Computed values

Calculations on In2AsN in P4/mmm, no. 123 (at 4 GPa) with r2SCAN+SOC yield a volume per atom of 17.5 Å³/atom. With HSE06, we obtain for zincblende HgSe in F-43m, no. 216 (-3% biaxial strain in the (111) plane) a total energy per atom referenced to zero strain of 14.93 meV atom⁻¹ and a ⟨σ_∥⟩ (tension positive) of -2.687 GPa. With r2SCAN, we obtain for CaV2B6 in Immm, no. 71 a ρλ product along the least favorable axis of 17.1 ×10⁻¹⁶ Ω m². With r2SCAN, we obtain for the (1 1 0) surface plane of AgZn2GaS4 in I-42m, no. 121 (AgGaS2-terminated, with S beneath, from the bulk band edges) a surface ionisation energy of 6.09 eV. With r2SCAN+DMFT at 600 K, paramagnetic, we obtain for BaLaTiNbO6 in P-43m, no. 215 (double counting: following, bands: r2scan, kelvin: 600) a DMFT bandgap E_g in the PM phase of 0.0 eV, a DMFT mass renormalization of 1.30, a γ per formula unit (DMFT) of 11.7 mJ/(mol K²), a largest long-time local moment (z component, paramagnetic DMFT) of 0.30 μ_B and a maximum root-mean-square z component of the instantaneous local moment in DMFT of 1.53 μ_B. Calculations on CdHg3ZnS5 in R3m (at 2 GPa) with r2SCAN yield a lowest Γ-point phonon frequency excluding acoustic modes (imaginary reported as negative) of 13.97 cm⁻¹. With r2SCAN+rVV10, we obtain for La2FeTe4 in P21 a calculated smallest direct band-gap energy E_g,dir of 0.78 eV. With r2SCAN, we obtain for Ca2MgWO6 in C2/m, no. 12 an average Ca Bader charge of 1.62 e, an average Mg Bader charge of 1.76 e, an average W Bader charge of 3.14 e and an average O Bader charge of -1.36 e.